formula & space group & method & result \\
\hline
cubic ScCsBr$_3$ & Pm$\bar{3}$m, #221 & SCAN & conventional cell volume (5 atoms) 160.0 Å³; volume per atom 32.00 Å³ \\
NaH & Fm-3m & r2SCAN & conventional cell volume 110.6 Å³; number of atoms in the cell 8 \\
Ni2HfGa & Fm-3m & optB86b-vdW & conventional cell volume (16 atoms) 220.0 Å³; volume per atom 13.75 Å³ \\
tetragonal In$_6$ZnBa & P4/mmm, #123 & HISS+SOC & conventional cell volume 219.3 Å³; number of formula units Z 1 \\
hexagonal Sb2Te & P-3m1 & PET-OMat-S (machine-learned potential) & conventional cell volume 302.2 Å³; number of formula units Z 3 \\
monoclinic AuLi$_5$O$_4$ & C2/m, #12 & r2SCAN & conventional cell volume (20 atoms) 202.6 Å³; volume per atom 10.13 Å³ \\
tetragonal Sn$_3$Mg$_5$ & P4/mmm, #123 & PET-OMat-S (machine-learned potential) & conventional cell volume 192.4 Å³; number of atoms in the cell 8 \\
BaSBr & P21/c & r2SCAN & conventional cell volume (24 atoms) 803.5 Å³ \\